Simulation summary

Cu(001)–Ta$_3$N$_5$(011) (pseudobrookite type) interface / r²SCAN+rVV10 (remark: this method failed its lab check) / interfacial work of separation: 1.52 J/m^2 / work of adhesion W$_{ad}$ (at most 2γ_metal): 1.52 J/m^2 / contact angle θ: 104 deg
F-43m TaRuSb(110) on Pnnm PtO2(010) / r²SCAN+rVV10 / interfacial work of separation: 3.79 J/m^2 / closest atomic contact across the interface: 1.93 Å / potential step due to the interface dipole: -2.68 eV
GaSb(100)/SnO(001) / r²SCAN+rVV10 / interfacial work of separation: 0.253 J/m^2 / closest atomic contact across the interface: 2.96 Å / potential step due to the interface dipole: 0.447 eV
Os(0001)/Ge(111), lattice match 2 / r²SCAN+rVV10 (remark: this method failed a lab check: work of separation) / interfacial work of separation: 2.82 J/m^2